DFT results

| formula | symmetry | functional | result |
|---|---|---|---|
| rock-salt barium telluride | - | r2SCAN+D3(BJ) | volume of the unit cell (8 atoms) 346.1 Å³ |
| lithium cuprate (Li2CuO2) | Immm | r2SCAN+U | volume of the unit cell 97.10 Å³; number of atoms in the cell 10; volume per atom 9.710 Å³ |
| KBiTeO6 | P312 | r2SCAN meta-GGA | volume of the unit cell 150.7 Å³; number of formula units Z 1 |
| ScInY2N4 | C2/m | DFT (PBEsol) | volume of the unit cell (16 atoms) 209.1 Å³ |